Simulation summary

Formula & Symmetry & Theory & Result \\
\hline
tetragonal InTe & I4/mcm & r²SCAN+rVV10 & width of the hyperbolic range of photon energy 0.00 eV; chroma C* 6; lightness L* 73.5; redness a* -2; yellowness b* -6; share of sunlight that a flat surface absorbs 58 % \\
SrCoZnP & P4/nmm & r²SCAN+rVV10 & unscreened plasma energy of free electrons 5.02 eV; least unscreened plasma energy over polarisations 2.32 eV; lowest plasmon 11.71 eV; plasmonic quality −ε1/ε2 at 633 nm 0.82; sunlight absorbed by an opaque piece 36 %; daylight through a 10 nm film 44 % \\